When a (110) surface slab of GaN (~8 Å thick, outermost Ga replaced by Sc) is calculated with HSE06, the calculated smallest direct gap is 1.544 eV. We ran r²SCAN on Ca2PuZrN4 [P2/m] and found that its field gradient Vzz (Zr) is 3.66 ×10²¹ V/m², its field gradient's asymmetry (Zr) is 0.53, its quadrupole coupling size (Zr) is 15.6 MHz and its highest NQR line (Zr) is 4.45 MHz. When GeTeSe glass (atomic ratio Ge:Te:Se = 34:42:24) is calculated with r2SCAN with HSE06's shift (remark: a learned potential made the glass), the refractive index at 1550 nm is 3.694. When Cs3AcTa2O8 [P-3m1] is calculated with r²SCAN, the calculated band gap is 4.95 eV.